Simulation summary

Task: estimate the mBEEF result for PtPdLa2 in Amm2.
Answer: DOS near EF (about ±0.2 eV) 0.753 states/eV per atom and mean carrier speed at the Fermi energy 5.045 10⁵ m/s

Q: What does r2SCAN meta-GGA give for Ga2Ir3Mg3B in P-62m?
A: The average interband ε₂ between 800 and 2500 nm is 35.

Q: What does r2SCAN+U+rVV10 give for TcTi3AlCo8Si16O51 in P1?
A: The exfoliation energy is 5.3 meV Å⁻².

Q: What does r2SCAN+rVV10 give for Bi15Y16Te17 in P-42m?
A: The calculated energy gap is 0.0 eV.

Q: What does r2SCAN+SOC give for CB electrons in SnPbTe2 in R3m (remark: The undoped crystal's own electrons and holes change the coefficient by 10 μV/K or more up to 10¹⁹ per cm³ at 300 K, up to 10²⁰ at 600 K and up to 10²⁰ at 900 K, and the second set's often at heavier doping and lower temperature too. Those values hang on the gap, and on giving electrons and holes the same relaxation time. r2SCAN usually makes a gap too narrow. HSE06 gives these bands a gap of 0.16 eV)?
A: The thermopower at 300 K for a doping level of 1e+18 cm⁻³ is -45 μV/K, the thermopower at 300 K for a doping level of 1e+19 cm⁻³ is -173 μV/K, the thermopower at 300 K for a doping level of 1e+20 cm⁻³ is -108 μV/K and the thermopower at 300 K for a doping level of 1e+21 cm⁻³ is -30 μV/K.

Task: estimate the r2SCAN meta-GGA result for ordered AgGaTe0.5Se1.5 in C2.
Answer: ΔEf -0.5 eV/atom

Task: estimate the r2SCAN+rVV10 with HSE06 band edges result for F-43m SiC(100) on P42/mnm TiO2(100), fit 2.
Answer: valence band step from TiO2 to SiC 1.32 eV and conduction band step from TiO2 to SiC 0.171 eV

Q: What does HSE06 hybrid DFT give for C13H16BNO2 in C2/c?
A: The calculated Eg (direct) is 4.72 eV and the calculated fundamental gap including spin–orbit effects is 4.69 eV.

Q: What does r2SCAN+U give for NiFr2F5 in P4/mmm?
A: The E_hull is 0.0 meV per atom, the volumetric mass density is 5.60 g cm⁻³ and the E_form (SOC) is -2.516 eV/atom.

Q: What does r2SCAN+rVV10 give for YTe2 in Immm?
A: The Vzz(Y) is -0.83 ×10²¹ V/m² and the asymmetry parameter of the electric field gradient at Y is 0.64.

Q: What does r2SCAN+U give for NiHo2B4O10 in P2_1/c?
A: The Vzz(Ni) is -6.07 ×10²¹ V/m², the asymmetry parameter of the electric field gradient at Ni is 0.77, the Ni quadrupolar coupling magnitude is 23.8 MHz and the highest NQR transition frequency for Ni is 13.0 MHz.

Task: estimate the r2SCAN meta-GGA result for the (1 0 0) facet of antiperovskite PdMn3N in Pm-3m (outermost layer MnPd, subsurface Mn2N).
Answer: work function 4.3 eV

Task: estimate the r2SCAN meta-GGA result for GaMn3C in Pm-3m.
Answer: avg. Bader charge (Mn) 0.72 e, avg. Bader charge (Ga) -0.47 e and avg. Bader charge (C) -1.70 e

Task: estimate the r2SCAN+rVV10 result for Cs2Bi2PuS6 in C2/m.
Answer: ΔEf -1.2 eV/atom

Task: estimate the r2SCAN+rVV10 shifted to the HSE06 gap result for CeK2Cl6 in C2/m.
Answer: refractive index n (λ → ∞) 1.76, high-frequency dielectric constant 3.10, n(589 nm) 1.82, long-wavelength birefringence 0.011, Δn at 589 nm 0.012 and νd 16

Q: What does r2SCAN meta-GGA give for Pt6FeTa in P4/mmm?
A: The mean Bader atomic volume of tantalum is 11.5 Å³, the mean Bader atomic volume of iron is 9.9 Å³ and the mean Bader atomic volume of platinum is 16.6 Å³.

Q: What does r2SCAN+rVV10 with HSE06 band edges give for a hexagonal Zr (10-10) contact to cubic Sc2O3 (100) (remark: this method failed a lab check: a barrier's change between two metals on one substrate)?
A: The n-type barrier height is 1.04 eV and the p-type barrier height is 4.64 eV.

Task: estimate the vdW-DF-cx result for ZrHf2CN in R3m.
Answer: DOS near EF (about ±0.2 eV) 0.668 states/eV per atom

Q: What does r2SCAN+U give for MnSn(BO3)2 in R-3?
A: The per-atom electron population of the occupied Mn(3d) states is 5.1, the VBM-referenced center of mass of the occupied Mn 3d partial DOS is -1.96 eV, the per-atom electron population of the occupied Sn(5s) states is 0.7, the VBM-referenced center of mass of the occupied Sn 5s partial DOS is -8.38 eV, the per-atom electron population of the occupied Sn(5p) states is 0.9 and the VBM-referenced center of mass of the occupied Sn 5p partial DOS is -5.96 eV.

Q: What does r2SCAN meta-GGA give for RuMg3O6 in R-3?
A: The Vzz(Mg) is -1.41 ×10²¹ V/m², the asymmetry parameter of the electric field gradient at Mg is 0.82, the Mg quadrupolar coupling magnitude is 6.78 MHz and the highest NQR transition frequency for Mg is 1.85 MHz.

Q: What does DFT (PBEsol) give for NbGa3 in I4/mmm (+1.6% uniaxial strain along [001], other dimensions held) (remark: without LO-TO splitting)?
A: The highest phonon wavenumber at q = 0 (without LO–TO splitting) is 249 cm-1.

Q: What does r2SCAN meta-GGA give for Tl2CdGeS4 in I-42m?
A: The softest optical mode frequency at q = 0 (negative if unstable) is 15.78 cm-1.

Task: estimate the r2SCAN meta-GGA result for ordered PtGe0.5Si0.5 in Pmc2_1.
Answer: ρλ along the worst axis 23.5 ×10⁻¹⁶ Ω m²

Task: estimate the r2SCAN meta-GGA result for Er4UC4 in I4/m.
Answer: intermediate-to-maximum principal plasma frequency ratio 0.44, fraction of incident solar radiation absorbed by a flat surface 58 %, visible light transmittance of a film 200 nm thick 0.00 %, plasmonic quality factor −ε1/ε2 at 555 nm 0.00, R at 555 nm 38 % and reflectance contrast between polarisations at 555 nm 3 points